Simulation summary

[HSE06] GeIBr (P-3m1), 4/4 superlattice: calculated electronic band gap = 2.25 eV
[HSE06] BaSr2Ag3O6 (C2/m): calculated electronic band gap = 0.00 eV